Q: What does r²SCAN give for Ni7PtSi8 [P-1] (remark: 23% if the elements aren't told apart)?
A: The relative area of the most exposed facet family in the Wulff construction is 12.5 %.